{"compound": "ordered YPt₂Ga₁.₅Al₀.₅", "space_group": "P4̄m2, tetragonal", "method": "r2SCAN", "electronic DOS at the Fermi energy [per eV per atom]": 0.55}
{"compound": "cubic CdSe (110) with a Rb₂TeCl₆ (110) overlayer", "method": "r²SCAN+rVV10 with HSE06 band edges", "Ev(film) - Ev(substrate) [eV]": -1.52, "Ec(film) - Ec(substrate) [eV]": 0.169}
{"compound": "VGe₂ (vanadium digermanide)", "space_group": "P6₂22, hexagonal", "method": "HSE06", "computed band gap Eg [eV]": 0.0}
{"compound": "CoGaAl2", "space_group": "Cmcm", "system": "(001) surface, ending in Al over CoGa", "method": "r2SCAN", "m_loc of the uppermost Co sites [Bohr magnetons]": 0.64}
{"compound": "Y₂O₂(CN₂) (yttrium dioxymonocyanamide)", "space_group": "P3̄m1, trigonal", "system": "neutral yttrium vacancy defect (VY), Y-rich", "method": "r2SCAN", "formation enthalpy [eV]": 13.6}
{"compound": "CsCd(SCN)₃", "space_group": "P2₁/c, monoclinic", "method": "r2SCAN", "Cs 5p orbital occupancy per atom": 6.0, "DOS-weighted average of E − E_VBM over occupied Cs 5p states [eV]": -6.94, "Cd 4d orbital occupancy per atom": 10, "DOS-weighted average of E − E_VBM over occupied Cd 4d states [eV]": -7.15, "C 2p orbital occupancy per atom": 2.1, "DOS-weighted average of E − E_VBM over occupied C 2p states [eV]": -3.85}
{"compound": "strontium ruthenium iridium germanide (SrRuIrGe₂)", "space_group": "I4̄m2, tetragonal", "method": "r2SCAN", "11 component of the elastic stiffness tensor in Voigt notation [GPa]": 213, "12 component of the elastic stiffness tensor in Voigt notation [GPa]": 74.7, "13 component of the elastic stiffness tensor in Voigt notation [GPa]": 56.3, "33 component of the elastic stiffness tensor in Voigt notation [GPa]": 121, "44 component of the elastic stiffness tensor in Voigt notation [GPa]": 64.0, "66 component of the elastic stiffness tensor in Voigt notation [GPa]": 90.8}
{"compound": "silver indium antimonide (Ag₆InSb)", "space_group": "Pmm2, orthorhombic", "method": "r2SCAN", "(ρλ)_max (worst transport axis) [×10⁻¹⁶ Ω m²]": 17.0}